At the r2SCAN+rVV10 level, Hf3S (space group Cmcm) shows an interfacial adhesion work W_adh with Mg(0001) at the r²SCAN+rVV10 level of 1.74 J m-2, an interface energy with Mg(0001) (r2SCAN+rVV10) of 0.59 J m-2 and a ratio of work of adhesion to work of cohesion for the interface with Mg(0001) (DFT, r2SCAN+rVV10) of 1.232.